DFT results

According to DFT-r2SCAN, a neutral Mg-on-Y antisite in YLa2Mg (#12) (32-atom cell, from the pure elements) has a ΔEf of 0.1 eV.

According to AM05, neutral interstitial Cu in Ga3Cu4ScO8 (#10) (32-atom cell, from the pure elements) (remark: doubtful: it includes the strain energy of another functional's geometry) has a ΔEf of 3.4 eV.

At the DFT-r2SCAN level, a neutral vacant Ni site in PdNi2La6 (#71) (site 4g at 0 0.13 0, Ni-rich) shows a ΔEf of 1.0 eV.

At the r2SCAN+SOC level, a neutral Mo-on-Nb antisite in Mo5Nb (#12) (36-atom cell, Nb-rich) (remark: doubtful: it includes the strain energy of another functional's geometry) shows a ΔEf of 0.3 eV.

According to DFT-r2SCAN, a neutral vacant Fe site in Heusler FeCo2Si (Fe-rich) has a ΔEf of 1.1 eV.

According to DFT-r2SCAN, a neutral Hf-on-Ga antisite (12-fold site) in Hf3Co2Ga4 (P3) (27-atom cell, from the pure elements) has a ΔEf of 1.1 eV.

At the DFT-r2SCAN level, a neutral Ge vacancy in Ti4GeSi3 (P21/m) (Ge-rich) shows a ΔEf of 2.5 eV.

According to DFT-r2SCAN, a neutral vacant N site (next to 2 Al and 2 Ga) in Al5Ga3N4P4 (#6) (32-atom cell, from the pure elements) has a ΔEf of 3.2 eV.